DFT results

Task: estimate the r²SCAN result for HfTi3 (P6_3/mmc, hexagonal).
Answer: unscreened plasma frequency 3.60 eV, Fermi velocity vF (rms) 3.30 ×10⁵ m/s and λ × ρ0 13.3 ×10⁻¹⁶ Ω m²

Task: estimate the r²SCAN result for Zr2CuP (P2_1/m, monoclinic).
Answer: 11 component of the elastic stiffness tensor in Voigt notation 285 GPa, 12 component of the elastic stiffness tensor in Voigt notation 96.0 GPa, 13 component of the elastic stiffness tensor in Voigt notation 85.6 GPa, 22 component of the elastic stiffness tensor in Voigt notation 263 GPa, 23 component of the elastic stiffness tensor in Voigt notation 115 GPa and 33 component of the elastic stiffness tensor in Voigt notation 235 GPa

Task: estimate the SOGGA result for a (311) surface slab of PtAl2 (thickness of about 7 Å, with substitution of the outermost Al by Ni).
Answer: theoretical Eg 0.0 eV

Q: What does r²SCAN give for LaNiSb (I41md)?
A: The main component Vzz of the EFG tensor at La is -3.07 ×10²¹ V/m², the ηQ(La) is 0.45, the abs(CQ) for La is 15.3 MHz, the frequency of the uppermost La NQR line is 3.21 MHz, the main component Vzz of the EFG tensor at Ni is 6.72 ×10²¹ V/m² and the ηQ(Ni) is 0.13.

Q: What does r²SCAN give for Dy2AlGe2 (P4/mbm, tetragonal)?
A: The 11 component of the elastic stiffness tensor in Voigt notation is 131 GPa, the 12 component of the elastic stiffness tensor in Voigt notation is 57.0 GPa, the 13 component of the elastic stiffness tensor in Voigt notation is 64.4 GPa, the 33 component of the elastic stiffness tensor in Voigt notation is 158 GPa, the 44 component of the elastic stiffness tensor in Voigt notation is 86.9 GPa and the 66 component of the elastic stiffness tensor in Voigt notation is 47.0 GPa.

Q: What does RPA@r2SCAN give for Cr2B (I4/mcm, tetragonal)?
A: The formation energy from the elements is -0.4 eV per atom.

Task: estimate the r²SCAN result for La2Al2Ge2C (C2/m).
Answer: mean atomic volume 21 Å^3/atom

Task: estimate the r2SCAN+U result for SrCoF4 (I4/mcm, tetragonal).
Answer: theoretical min. direct gap 3.98 eV

Task: estimate the revPBE result for monoclinic SrCrO4.
Answer: theoretical min. direct gap 2.79 eV

Q: What does r²SCAN give for MoTi2Al (Fm-3m, cubic) (in the MoMn2Al lattice) (remark: without LO-TO splitting)?
A: The ω_max(Γ) is 388 cm^-1.

Task: estimate the r2SCAN + spin-orbit coupling result for CB electrons in Ag2GeSe2S (Cmc2_1, orthorhombic) (remark: The undoped crystal's own electrons and holes change the coefficient by 10 μV/K or more up to 10¹⁸ per cm³ at 900 K, and the second set's often at heavier doping and lower temperature too. Those values hang on the gap, and on giving electrons and holes the same relaxation time. r2SCAN usually makes a gap too narrow. HSE06 gives these bands a gap of 1.05 eV).
Answer: maximum power factor divided by relaxation time at 300 K 1.4 ×10¹⁰ W/(m K² s), maximum power factor divided by relaxation time at 600 K 3.7 ×10¹⁰ W/(m K² s) and maximum power factor divided by relaxation time at 900 K 6.5 ×10¹⁰ W/(m K² s)

Task: estimate the r2SCAN+U result for CsMoO(P2O7) (P2_1/c, monoclinic).
Answer: O 2p PDOS per atom integrated over occupied states 5.0 and oxygen 2p band centre (filled states only, valence band top at zero) -3.73 eV

Q: What does r2SCAN+U shifted to the HSE06 gap give for FeCrO3 (R-3)?
A: The long-wavelength refractive index is 2.36, the optical permittivity ε_opt is 5.58, the real refractive index (589 nm) is 2.52, the long-wavelength refractive-index anisotropy is 0.052, the double refraction for 589 nm light is 0.070 and the V-number is 8.8.

Q: What does r²SCAN give for MnNb3Se6 (P6_322, hexagonal)?
A: The bulk modulus K is 66 GPa.

Task: estimate the r²SCAN result for Li2PbGeO4 (Pmn2_1, orthorhombic).
Answer: energy above the ground-state hull 25 meV/atom, E_coh 4.54 eV per atom, volumetric mass density 5.94 g cm⁻³ and E_form (SOC) -1.851 eV per atom

Q: What does r²SCAN give for Pd8AlSb2 (C2/m, monoclinic)?
A: The average Bader charge of Pd is -0.40 e, the average Bader charge of Al is 1.92 e and the average Bader charge of Sb is 0.62 e.